Simulation summary

With r²SCAN, we obtain for Fe$_{2}$Ni$_{9}$Ir (P4/mmm, tetragonal) a bulk modulus of 221 GPa.
Calculations on CuIn$_{2}$PSe$_{2}$ (I-4m2, tetragonal) (at 300 K) with r2SCAN+rVV10 yield a lattice thermal conductivity within one 100 nm grain (a) of 4.2 W/(m K), a lattice thermal conductivity within one 100 nm grain (b) of 4.2 W/(m K) and a lattice thermal conductivity within one 100 nm grain (c) of 2.3 W/(m K).
With r²SCAN, we obtain for Hf$_{3}$NiGa$_{2}$Al$_{3}$ (P-62m, hexagonal) a mean Bader charge (Hf) of 1.39 e, a mean Bader charge (Ni) of -3.08 e, a mean Bader charge (Ga) of -2.28 e and a mean Bader charge (Al) of 1.16 e.
Calculations on the CuBSe$_{2}$ (021) surface (C2/m, monoclinic) (top layer B, then Se) with r²SCAN yield a work function of 5.30 eV.
With r²SCAN, we obtain for Sc$_{3}$Ir$_{2}$Zn (Cmmm, orthorhombic) a mean Bader basin volume (Sc) of 10.2 Å³, a mean Bader basin volume (Ir) of 26.0 Å³ and a mean Bader basin volume (Zn) of 19.8 Å³.
With r²SCAN, we obtain for Li4Ge (P213) a field gradient Vzz (Ge) of -1.42 ×10²¹ V/m², a field gradient's asymmetry (Ge) of 0.00, a quadrupole coupling size (Ge) of 6.73 MHz and a highest NQR line (Ge) of 1.12 MHz.
With r2SCAN+rVV10, we obtain for MnSn$_{4}$Te$_{5}$ (I4, tetragonal) (at 300 K) a lattice thermal conductivity of 1.2 W/(m K), an isotopically pure lattice thermal conductivity of 1.2 W/(m K), a lattice thermal conductivity in 100 nm grains of 1.0 W/(m K), a lattice thermal diffusivity of 0.86 mm²/s, an isochoric heat capacity of 1.34 MJ/(m³ K) and a heat capacity weighted anharmonic linewidth percent of frequency of 7.7.
Calculations on LaMn2P4 (I4/mmm) with r²SCAN yield a largest atomic moment of 1.81 μB, a magnetisation of 0.33 T, a size of the spin polarisation at Fermi level of 14 % and a lead of parallel spins over the best other order of 24 meV per magnetic atom.
Calculations on MnFe$_{8}$ (I4/mmm, tetragonal) with r²SCAN yield a shear modulus of 59 GPa.
Calculations on MoCu$_{5}$ (Cmmm, orthorhombic) (on the lattice of MoNi5) with SevenNet-0 (machine-learned potential) yield a lowest optical phonon at the zone centre (negative if imaginary) of 144.0 cm⁻¹.
Calculations on K$_{3}$NpZr$_{2}$Te$_{6}$ (P-1, triclinic) with r2SCAN+rVV10 yield a states at the Fermi level of 0.30 per eV per atom.
With GGA-PBEsol, we obtain for Rh$_{2}$PtGa (P4/mmm, tetragonal) a density of states within about 0.2 eV of the Fermi level of 0.850 states/eV per atom, a mean Fermi velocity of 3.886 10⁵ m/s, a shear modulus (Hill average) of 87.23 GPa, a Young's modulus (Hill average) of 234.1 GPa, an elastic constant C11 of 319.4 GPa and an elastic constant C12 of 191.3 GPa.